Simulation summary

RhPt3Bi8 (P2/m) by r2SCAN+rVV10 => cell volume V 312.0 Å³, number of atoms in the cell 12
Li2Ba2GeSbS2 (P-4m2) by vdW-DF3-opt2 => unit cell volume (Z = 1) 194.0 Å³
LaGaPBi (C2221) by PET-MAD-S 1.6 (machine-learned potential) => cell volume 412.5 Å³, number of formula units Z 4
CdBiO2I (I4mm) by PBEsol => volume of the conventional unit cell 202.4 Å³, number of formula units Z 2
MgPb6S7 (C2/m) by PBEsol => unit cell volume 691.1 Å³, number of atoms in the cell 28
MoPt3 (P4/mmm) by PET-OMAD-S (machine-learned potential) => unit cell volume (Z = 1) 59.81 Å³, volume per atom 14.95 Å³
HfZrZn2 (Cmm2) by PBE => volume of the unit cell (8 atoms) 149.3 Å³
thorium dodecaboride (Fm-3m) by PBEsol => volume of the unit cell 432.7 Å³, number of formula units Z 4
TiNbRu4Al2 (P4/mmm) by GAM => conventional cell volume 114.7 Å³, number of formula units Z 1, volume per atom 14.34 Å³
GaAl5Sb6 (Pmm2) by PBEsol => unit cell volume (Z = 1) 350.6 Å³
BaCaZr2O6 (Amm2) by PBEsol => unit cell volume (20 atoms) 286.5 Å³, volume per atom 14.32 Å³
WTiZrSnS8 (P-1) by N12 => volume of the unit cell (12 atoms) 254.2 Å³
GaAlSb2 (Cm) by LDA => unit cell volume 673.2 Å³, number of formula units Z 6
RbHfAsS (P21/m) by r2SCAN => cell volume V (Z = 2) 205.4 Å³
LaAlSn2 (P-3m1) by PBEsol => volume of the conventional unit cell 218.3 Å³, number of atoms in the cell 8
CaSn2N2 (R-3m) by SevenNet-l3i5+D3(BJ) (machine-learned potential) (remark: doubtful: it relaxed to a cell whose proportions differ from the given one's by over 8%) => unit cell volume (hexagonal axes) 241.3 Å³, number of atoms in the cell 15, volume per atom 16.09 Å³
PbSi4 (Imm2) by PBEsol => volume of the conventional unit cell 463.6 Å³, number of atoms in the cell 20
Sc4Sn3Ge (Pmm2) by PBEsol => unit cell volume 175.1 Å³, number of atoms in the cell 8
Mn2As2O7 (P21/c) by r2SCAN => cell volume (44 atoms) 539.4 Å³
HfZrSi2O8 (I-4m2) by WC => unit cell volume 260.0 Å³, number of formula units Z 2
Hf2Zr4Pb2SnC4 (P3m1) by r2SCAN => volume of the unit cell (13 atoms) 225.2 Å³, volume per atom 17.32 Å³
Cd5S4Se (Cm) by r2SCAN => unit-cell volume 522.1 Å³, number of atoms in the cell 20, volume per atom 26.11 Å³
NbZr2SiC4 (P3m1) by N12 => unit cell volume 110.1 Å³, number of formula units Z 1
Sc2HfPd (P4/mmm) by MS0 => unit-cell volume (4 atoms) 81.62 Å³
AgS3Br (P-1) by r2SCAN+rVV10 => conventional cell volume 255.4 Å³, number of atoms in the cell 10
bismuth oxytelluride (I4/mmm) by PBE => unit cell volume (Z = 2) 212.6 Å³
NaPaXe2Cl6 (Fm-3m) by r2SCAN+rVV10 => unit cell volume 1298 Å³, number of formula units Z 4
GaAlAs2 (P-4m2) by GFN1-xTB (tight binding) => cell volume V (8 atoms) 182.4 Å³
CdHg2Se3 (Cc) by SOGGA11 => unit cell volume 774.8 Å³, number of atoms in the cell 24
LaAu2O4 (I41/a) by PBEsol => cell volume V (28 atoms) 386.1 Å³, volume per atom 13.79 Å³
SrPb (Cmcm) by PET-OMAD-S (machine-learned potential) => volume of the unit cell 283.2 Å³, number of formula units Z 4, volume per atom 35.40 Å³
Hf4CN (I-4m2) by PBEsol => cell volume 187.9 Å³, number of atoms in the cell 12